Simulation summary

| Compound | Space group | Theory | Remark | Shear-wave speed c$_s$ [km s⁻¹] | Average sound velocity [km s⁻¹] | Debye characteristic temperature [K] | κ$_{min}$ [W/(m·K)] |
|---|---|---|---|---|---|---|---|
| Ti$_4$CoNi | F$\bar{4}$3m | DFT (r2SCAN) | metallic, and in good metals electrons carry most of the heat | 2.83 | 3.19 | 388 | 1.1 |